Computed values

Fe3Ir intermetallic in R-3m, no. 166, (0001) facet, 5.1 Å film / PBEsol+DMFT / largest local d moment surviving at long times in the paramagnet 2.589 μ_B / largest instantaneous d-shell magnetic moment 2.808 μ_B
Cu2PS4 in I-42m, no. 121 / r²SCAN / density 3.49 g/cc
Cs2GeS4 in C2/m, no. 12 / r2SCAN+rVV10 / energy above hull (E_hull) 0.0 meV atom⁻¹ / cohesive energy (E_coh) 3.57 eV atom⁻¹ / density 3.49 g/cc; vs measured: Cs2GeS4 (monoclinic): density = 3.45 g/cm³ (calculated from lattice parameters, X-ray)
BaSeF in C2/m, no. 12 / r2SCAN+rVV10 / mean atoms-in-molecules (AIM) charge on Ba 1.59 e / mean atoms-in-molecules (AIM) charge on Se -0.73 e / mean atoms-in-molecules (AIM) charge on F -0.86 e
SnZnAsP (121) in I2_12_12_1, no. 24 / r2SCAN+rVV10 / surface energy σ 0.91 J m⁻²
BiRhO3 in Pnma / r2SCAN with spin–orbit coupling (remark: The undoped crystal's own electrons and holes change the coefficient by 10 μV/K or more up to 10¹⁹ per cm³ at 600 K and up to 10²⁰ at 900 K, and the second set's often at heavier doping and lower temperature too. Those values, of which some even have their sign reversed, hang on the gap, and on giving electrons and holes the same relaxation time. r2SCAN usually makes a gap too narrow. HSE06 gives these bands a gap of 1.65 eV) / σc/τ (undoped, 300 K) 4.5e-05 ×10¹⁸ per Ω m s / σc/τ (undoped, 600 K) 0.042 ×10¹⁸ per Ω m s / σc/τ (undoped, 900 K) 0.51 ×10¹⁸ per Ω m s
Bi4Y3InO12 in P1 / rSCAN (remark: doubtful: it includes the strain energy of another functional's geometry) / energy relative to the composition-weighted average of BiInO3 and BiYO3 in their Pna21 forms 3.479 meV atom⁻¹
ZnFe(CO3)2 in P-1, at 300 K / r2SCAN+U / phononic part of the thermal conductivity for heat flow along the crystallographic a axis 5.7 W m-1 K-1 / phonon thermal conductivity along b 5.8 W m-1 K-1 / lattice thermal conductivity along the c axis 5.3 W m-1 K-1
C5H6N4O in P2_1/c, no. 14 / r2SCAN with spin–orbit coupling / magnitude of the valence-band spin splitting 0.00 meV / α (VB spin splitting) 0.00 eV Å / SOC-induced conduction-band spin splitting 0.00 meV / conduction-band spin-splitting constant α 0.00 eV Å
orthorhombic Ruddlesden–Popper Ni3La4O10 in Cmce, no. 64 / r2SCAN+rVV10 / heat of formation -2.76 eV atom⁻¹
palladium platinum sulfide (PdPtS4) in P2/m, no. 10 / r2SCAN+D3(BJ) / volume per atom 18.2 Å^3/atom
platinum silicide (Pt4Si) in P4/nmm, no. 129, neutral Pt vacancy (V_Pt) (12-fold site), 40-atom cell / r2SCAN+rVV10 / electronic density of states near the Fermi level (within about 0.4 eV) 0.612 states/eV per atom